Compound & Symmetry & Case & Method & Result \\
\hline
MgCd2HgS4 & P3m1 & - & DFT (r2SCAN) & C13 43.74 GPa; C33 94.23 GPa; C44 14.68 GPa; Poisson's ratio (Hill) 0.370; aggregate compressional wave velocity V$_P$ 4.142 km s⁻¹; transverse elastic wave velocity in the polycrystal 1.880 km s⁻¹ \\
HfTiMoCu & P4mm & - & DFT (PBEsol) & C13 108.0 GPa; C33 207.8 GPa; C44 50.15 GPa; Poisson's ratio (Hill) 0.346; aggregate compressional wave velocity V$_P$ 4.694 km s⁻¹; transverse elastic wave velocity in the polycrystal 2.276 km s⁻¹ \\
PtZn3 & I4/mmm & - & DFT (PBEsol) & C13 112.9 GPa; C33 225.0 GPa; C44 77.89 GPa; Poisson's ratio (Hill) 0.332 \\
1T-titanium(IV) telluride & P$\bar{3}$m1 & - & rev-vdW-DF2 & C13 18.21 GPa; C33 47.28 GPa; C44 20.14 GPa; Poisson's ratio (Hill) 0.231 \\
AgAl$_2$AsSe$_2$ & I$\bar{4}$m2 & - & DFT (PBEsol) & C13 53.98 GPa; C33 89.99 GPa; C44 25.86 GPa; Poisson's ratio (Hill) 0.343; aggregate compressional wave velocity V$_P$ 4.544 km s⁻¹; transverse elastic wave velocity in the polycrystal 2.219 km s⁻¹ \\
Mg$_3$Cd$_2$ZnS$_6$ & P$\bar{4}$m2 & - & BEEF-vdW & C13 47.44 GPa; C33 71.21 GPa; C44 28.86 GPa; Poisson's ratio (Hill) 0.335; aggregate compressional wave velocity V$_P$ 5.059 km s⁻¹; transverse elastic wave velocity in the polycrystal 2.518 km s⁻¹ \\
FeCo$_9$Pd$_2$ & P3m1 & constrained to the FeCo$_9$Ni$_2$ lattice & DFT (PBEsol) & C13 185.7 GPa; C33 543.6 GPa; C44 98.55 GPa; highest spin magnetic moment among all atomic sites 2.332 μB; Poisson's ratio (Hill) 0.324; aggregate compressional wave velocity V$_P$ 6.822 km s⁻¹ \\
Ga2Al4P3As3 & P3m1 & - & DFT (r2SCAN) & C13 36.47 GPa; C33 178.2 GPa; C44 39.43 GPa; Poisson's ratio (Hill) 0.253; empirical-model Hv 7.320 GPa; aggregate compressional wave velocity V$_P$ 6.359 km s⁻¹ \\